compound  space group  case  method  remark  result
Cd2GeP4  Pnma, #62  As at the P position, growth environment most conducive to this defect, lattice site 4c (0.1, 0.25, 0.96)  r²SCAN with HSE06 band edges  -  E_form at the VBM (q = 0) -0.01 eV
W2MoTe2Se4  P-6m2  Se vacancy, site 2h at 1/3 2/3 0.25, in the growth that favours it most  r²SCAN+rVV10 with HSE06 band edges  -  E_form at the VBM (q = 0) 2.65 eV; E_form at the VBM (q = -1) 3.51 eV; E_form at the VBM (q = -2) 4.51 eV
SnS2  R-3m  interstitial Sn, in the growth that favours it most  r²SCAN+rVV10 with HSE06 band edges  further charges may be stable  E_form at the VBM (q = +4) -5.91 eV; E_form at the VBM (q = +3) -4.17 eV; E_form at the VBM (q = +2) -2.71 eV
BaZrN2  P4/nmm, #129  C at the N position, Wyckoff 2a (0.75, 0.25, 0), at the chemical potential limit that most favors the defect  r²SCAN with HSE06 band edges  -  E_form at the VBM (q = 0) 2.12 eV; E_form at the VBM (q = -1) 2.72 eV
CaGe2O5  P-1, #2  Tb at the Ca position, optimal growth conditions for forming the defect  r²SCAN with HSE06 band edges  further charges may be stable  E_form at the VBM (q = +1) -2.93 eV; E_form at the VBM (q = 0) 1.65 eV
Ba6Sc2Al4O15  P2/c, #13  N at the O position, site 2e, (x, y, z) = (0, 0.72, 0.25), μ limit with the lowest defect E_form  r²SCAN with HSE06 band edges  further charges may be stable  E_form at the VBM (q = +3) -2.58 eV; E_form at the VBM (q = +2) -1.66 eV; E_form at the VBM (q = +1) 0.25 eV; E_form at the VBM (q = 0) 2.09 eV; E_form at the VBM (q = -1) 4.35 eV
double perovskite lanthanum zinc titanate  -  H interstitial, optimal growth conditions for forming the defect  r²SCAN with HSE06 band edges  -  E_form at the VBM (q = +1) -1.33 eV; E_form at the VBM (q = -1) 6.18 eV
CdIn4As4Se  R3m, #160  Li at the Cd position, optimal growth conditions for forming the defect  r²SCAN+rVV10 with HSE06 band edges  -  E_form at the VBM (q = 0) 0.81 eV; E_form at the VBM (q = -1) 0.86 eV
aragonite calcium carbonate  Pnma, #62  La at the Ca position, optimal growth conditions for forming the defect  r²SCAN with HSE06 band edges  further charges may be stable  E_form at the VBM (q = +1) -2.91 eV; E_form at the VBM (q = 0) 2.18 eV; E_form at the VBM (q = -1) 5.63 eV
Ba3Ca2Si2N6  C2/c  Ca vacancy, in the growth that favours it most  r²SCAN with HSE06 band edges  -  E_form at the VBM (q = +4) 2.67 eV; E_form at the VBM (q = +2) 3.27 eV; E_form at the VBM (q = -1) 4.50 eV; E_form at the VBM (q = -2) 5.44 eV
chalcopyrite CdSnP2  I-42d  Li on Cd's site, in the growth that favours it most  r²SCAN+rVV10 with HSE06 band edges  -  E_form at the VBM (q = 0) 1.10 eV; E_form at the VBM (q = -1) 1.13 eV
Cu2HfTe3  C2/m, #12  H interstitial, optimal growth conditions for forming the defect  r²SCAN with HSE06 band edges  -  E_form at the VBM (q = +1) 1.59 eV; E_form at the VBM (q = 0) 1.73 eV; E_form at the VBM (q = -1) 1.89 eV